Q: What does DD-RSH-CAM give for titanite-type CaSi2O5 (C2/c)?
A: The calculated band gap by DD-RSH-CAM is 9.04 eV.